First-principles data

When CoScTe in F-43m is calculated with r2SCAN, the m*_DOS (electrons) is 5.3 m₀, the N_c at 300 K is 3.1e+20 cm^-3, the energy separation between the two lowest conduction bands is 1.01 eV, the hole eff. mass is 0.56 m₀, the hole density-of-states effective mass is 2.0 m₀ and the effective DOS N_v (T = 300 K) is 7.3e+19 cm^-3.
We ran r²SCAN+rVV10 with HSE06 band edges on PbFCl-type BaHCl(001) on rhombohedral GeTe(11-20) and found that its ΔE_v (BaHCl relative to GeTe) is -1.47 eV and its ΔE_c (BaHCl relative to GeTe) is 2.26 eV.
We ran r²SCAN with spin-orbit coupling, by independent particles and with the shift to HSE06's gap, at 589 nm on LiBaF3 (lithium barium fluoride) in Pm-3m (r2SCAN-optimized structure) and found that its index of refraction is 1.57 and its birefringence is 0.000. Measurements on it find a refractive index of 1.544 (at 632.8 nm).
We ran r²SCAN+rVV10 on Bi2Cu2InO4S2 in I4/mmm and found that its D(E_F) with spin-orbit interaction is 0.23 per eV per atom.
We ran r²SCAN+rVV10 on the (001) surface of CaPbMgSnTe4 in Pmmm and found that its E_surf is 0.37 J/m^2.
When Zr3N4 (zirconium(IV) nitride) in R-3m is calculated with vdW-DF-cx (remark: doubtful: it includes the strain energy of another functional's geometry), the formation energy per atom is -1.73 eV per atom.
We ran r2SCAN on a complex of the H interstitial and the H interstitial in ZnSe (zinc selenide) and found that its binding energy for H_i⁺ + H_i⁺ -> (H_i-H_i)²⁺ (> 0 is attractive) is -0.39 eV and its binding energy for H_i⁻ + H_i⁺ -> (H_i-H_i)⁰ (> 0 is attractive) is 2.59 eV.
When CaPtIn2 in Cmcm is calculated with r2SCAN, the unscreened plasma frequency is 4.9 eV, the Fermi velocity v_F (rms) is 0.73 ×10⁶ m/s, the spin-summed Fermi-level DOS is 0.39 per eV per atom, the electron-phonon coupling parameter λ_ep is 0.31, the transport e-ph coupling strength (λ_tr) is 0.30 and the energy below which phonons contribute 50% of the transport coupling constant λ_tr is 12 meV.
We ran r2SCAN on Pa2RhC2 in I4/mmm and found that its EFG V_zz (Rh) is -18.2 ×10²¹ V/m², its EFG asymmetry (Rh) is 0.00, its EFG V_zz (C) is 0.42 ×10²¹ V/m² and its EFG asymmetry (C) is 0.00.
When NbTiSi2 in Pmn21 is calculated with HSE06 (remark: doubtful: it includes the strain energy of another functional's geometry), the formation energy per atom is -0.75 eV per atom.
We ran r²SCAN+rVV10 on β-WP2(010) on top of hexagonal MgB2(0001), fit 2 and found that its shortest interatomic distance across the interface is 1.85 Å and its contact potential difference is -0.983 eV.
When Li4P2O7 (lithium pyrophosphate) in C2/c is calculated with r2SCAN, the average Bader volume of Li is 3.2 Å3, the average Bader volume of P is 2.8 Å3 and the average Bader volume of O is 17.9 Å3.
We ran HSE06 + spin-orbit coupling on Ca5Al2Sb6 in Pbam and found that its intrinsic σ/τ along c at 300 K is 0.00015 ×10¹⁸ per Ω m s, its intrinsic σ/τ along c at 600 K is 0.084 ×10¹⁸ per Ω m s and its intrinsic σ/τ along c at 900 K is 0.81 ×10¹⁸ per Ω m s.
When a complex of an O monovacancy and a N dopant on an O site in monoclinic hafnium oxide in P21/c is calculated with HSE06 (remark: N_O–v_O(+6) may not be converged), the binding energy for N_O⁴⁺ + V_O²⁺ -> (N_O-V_O)⁶⁺ (> 0 is attractive) is -0.93 eV.
We ran r2SCAN on Sc5Mn2C7 in Cmmm and found that its total magnetic moment per atom is 0.00 μB/atom.
We ran HSE06 on CsLiPdF6 in P312 (remark: without LO-TO splitting) and found that its highest phonon wavenumber at q = 0 (without LO–TO splitting) is 615 1/cm.
We ran r²SCAN+U on Cs2MnP2O7 in Pnma and found that its elastic modulus c11 is 46.5 GPa, its elastic modulus c12 is 20.2 GPa, its elastic modulus c13 is 19.5 GPa, its elastic modulus c22 is 104 GPa, its elastic modulus c23 is 23.2 GPa and its elastic modulus c33 is 45.4 GPa.
We ran PBEsol on Y4PdZn2Al in R-3m and found that its electron-phonon resistivity at 300 K is 45.2 μΩ-cm.
We ran r2SCAN on ScHfNi2 in Fm-3m and found that its modulus of rigidity (G) is 51.7 GPa, its Young's modulus (Y) is 138 GPa, its lateral contraction ratio ν is 0.34, its density ρ is 9.03 g/cc, its K is 141 GPa and its universal anisotropy is 0.00.
When Na2SrIrO4 in I-4m2 is calculated with r2SCAN, the hole effective mass in the ab plane is 5.7 m₀ and the m*_h,∥c is 9.2 m₀.
We ran r2SCAN on Sc4ZnS2 in Cmcm (remark: metallic, and in good metals electrons carry most of the heat) and found that its ratio of bulk modulus to shear modulus is 1.92, its longitudinal sound velocity is 6.30 km s⁻¹, its v_t is 3.49 km s⁻¹, its average sound velocity is 3.89 km s⁻¹, its characteristic Debye temperature Θ is 430 K and its minimum lattice contribution to the thermal conductivity is 1.0 W m-1 K-1.
When Pd2CuSn in P4/mmm is calculated with HSEsol, the mean atomic volume is 14.9 Å³/atom.
We ran r2SCAN on the Ca3Sn2O7(1 0 0) surface in Cmc21 (O termination above Ca) and found that its E_surf is 0.96 J/m^2.
When Sr2IrCuC in P4/mmm is calculated with r2SCAN, the bulk modulus B_0 is 70 GPa.